Calculations on trigonal ZrNiTeO6 [#163] with r²SCAN+U yield a bulk modulus divided by modulus of rigidity of 2.31, a v_l of 6.12 km/s, a sound velocity v_T (shear mode) of 3.21 km/s, an average speed of sound of 3.59 km/s, a θ_D of 470 K and a minimum phonon thermal conductivity of 1.4 W/m-K.
Calculations on HfCoGa2 [I4mm] with r2SCAN (remark: metallic, and in good metals electrons carry most of the heat) yield a bulk modulus divided by modulus of rigidity of 1.89, a v_l of 5.00 km/s, a sound velocity v_T (shear mode) of 2.79 km/s, an average speed of sound of 3.10 km/s, a θ_D of 376 K and a minimum phonon thermal conductivity of 0.97 W/m-K.
Calculations on SrZnFe(PO4)2 [P-1] with r²SCAN+U yield a bulk modulus divided by modulus of rigidity of 2.17, a v_l of 5.81 km/s, a sound velocity v_T (shear mode) of 3.10 km/s, an average speed of sound of 3.47 km/s, a θ_D of 451 K and a minimum phonon thermal conductivity of 1.3 W/m-K.
With r2SCAN, we obtain for orthorhombic VCu3Te2Se2 [#35] a bulk modulus divided by modulus of rigidity of 1.66, a v_l of 3.42 km/s, a sound velocity v_T (shear mode) of 1.98 km/s, an average speed of sound of 2.20 km/s, a θ_D of 227 K and a minimum phonon thermal conductivity of 0.50 W/m-K.
With r²SCAN+U+rVV10, we obtain for Ag6NiBr12 [R-3] (remark: metallic, and in good metals electrons carry most of the heat) a bulk modulus divided by modulus of rigidity of 3.55, a v_l of 3.01 km/s, a sound velocity v_T (shear mode) of 1.36 km/s, an average speed of sound of 1.54 km/s, a θ_D of 154 K and a minimum phonon thermal conductivity of 0.36 W/m-K.
Calculations on tetragonal ScEuGe [#139] with r2SCAN (remark: metallic, and in good metals electrons carry most of the heat) yield a bulk modulus divided by modulus of rigidity of 1.35, a v_l of 4.18 km/s, a sound velocity v_T (shear mode) of 2.55 km/s, an average speed of sound of 2.82 km/s, a θ_D of 284 K and a minimum phonon thermal conductivity of 0.59 W/m-K.
With r2SCAN, we obtain for orthorhombic V2NbGe6 [#21] (remark: metallic, and in good metals electrons carry most of the heat) a bulk modulus divided by modulus of rigidity of 1.30, a v_l of 6.19 km/s, a sound velocity v_T (shear mode) of 3.81 km/s, an average speed of sound of 4.20 km/s, a θ_D of 507 K and a minimum phonon thermal conductivity of 1.3 W/m-K.
With r2SCAN, we obtain for tetragonal GaVHf [#129] (remark: metallic, and in good metals electrons carry most of the heat) a bulk modulus divided by modulus of rigidity of 2.32, a v_l of 4.59 km/s, a sound velocity v_T (shear mode) of 2.40 km/s, an average speed of sound of 2.69 km/s, a θ_D of 312 K and a minimum phonon thermal conductivity of 0.80 W/m-K.